Within r2SCAN, against HSE06's band edges, Ni in an interstitial position (Ni_i) in alpha-O3SiSr is found to have a donor ionization energy of 1.76 eV, an acceptor level position above E_v of 5.62 eV and an energy separation between the deepest defect level and the nearest band edge of 2.37 eV.